First-principles data

When NbS2 [P-6m2, no. 187] is calculated with r2SCAN+rVV10 shifted to the HSE06 gap, the refractive index perpendicular to the c axis at 589 nm is 2.95 and the real part of the refractive index for E ∥ c at 589 nm is 1.71.
When Mo2SiSe2S4 [C2/m] is calculated with optB86b-vdW, the total magnetic moment per atom is 0.00 Bohr magnetons per atom.
We ran r²SCAN on the HfVPd6(331) surface [Fm-3m, no. 225] and found that its γ_surf is 1.97 J/m^2.
When CuCrTe2 [R-3m] (at 8 GPa) is calculated with HSE (remark: doubtful: it relaxed to a cell whose proportions differ from the given one's by over 8%), the volume is 24.1 A^3/atom.
When Si(SO4)2 [C2/m] is calculated with r2SCAN+rVV10, the electric field gradient Vzz at Si is 3.26 ×10²¹ V/m², the Si-site field-gradient asymmetry parameter is 0.62, the electric field gradient Vzz at S is -5.98 ×10²¹ V/m², the S-site field-gradient asymmetry parameter is 0.01, the absolute value of the nuclear quadrupole coupling constant of sulfur is 10.0 MHz and the highest nuclear quadrupole resonance frequency of sulfur is 5.02 MHz.
We ran r²SCAN on Hf5ZrC4N2 [C2/m, no. 12] and found that its E_form is -1.50 eV atom⁻¹.
We ran r2SCAN+rVV10 on KPb2Cl6 [P42/mnm, no. 136] and found that its visible light transmittance of a 10 nm film is 87 %, its spectral width of the hyperbolic regime is 0.45 eV and its interband ε2 averaged over 800–2500 nm is 1.0.
When In3BP3As [Amm2, no. 38] is calculated with r²SCAN, the volume is 22.5 A^3/atom.
When the (001) surface of Ca2Au3As [Cmce] is calculated with r²SCAN, the γ_surf is 0.88 J/m^2.
We ran CHGNet 0.3.0 (machine-learned potential) on Cu4ScInAl2S4Se4 [C2, no. 5] and found that its volume is 21.7 A^3/atom.
When Hf2B [R-3m, no. 166] is calculated with r2SCAN+rVV10+SOC, the E_form is -0.52 eV atom⁻¹.
We ran r2SCAN and PBEsol+U on La6MnSn2S14 [P3, no. 143] and found that its static εr is 19.5.
When Sr3Sn4Bi [I4/mcm, no. 140] is calculated with r²SCAN, the 4d-projected local density of states at the Fermi level per eV per strontium atom is 0.29, the 5s-projected local density of states at the Fermi level per eV per tin atom is 0.057, the 5p-projected local density of states at the Fermi level per eV per tin atom is 0.41, the 6s-projected local density of states at the Fermi level per eV per bismuth atom is 0.005 and the 6p-projected local density of states at the Fermi level per eV per bismuth atom is 1.47.
We ran r²SCAN on DyNiSb2 [P4/nmm] (remark: 4f moments left out) and found that its total magnetic moment per atom is 0.00 Bohr magnetons per atom.
We ran r2SCAN+rVV10 on a self-trapped electron polaron in ordered Mg0.2Cd0.8Te [R3m, no. 160] (remark: no self-trapped carrier was found) and found that its EST is 0.00 eV.
When Au5Zn [P4/mmm, no. 123] is calculated with r²SCAN, the 5d-projected local density of states at the Fermi level per eV per gold atom is 0.079 and the 3d-projected local density of states at the Fermi level per eV per zinc atom is 0.006.